Simulation summary

According to MEAM (force field), bcc Pt has a cell volume V (2 atoms) of 29.43 Å³. According to rev-vdW-DF2, AlBNSb (space group P3m1, #156) has a cell volume V of 180.5 Å³ and a number of formula units Z of 3. According to r2SCAN+rVV10, K2TaBr6 (space group I4/mmm) has a cell volume V (18 atoms) of 561.1 Å³ and a volume per atom of 31.17 Å³. According to r²SCAN, TaHfCr2C2N2 (space group C2/m, #12) has a cell volume V (32 atoms) of 330.7 Å³ and a volume per atom of 10.34 Å³.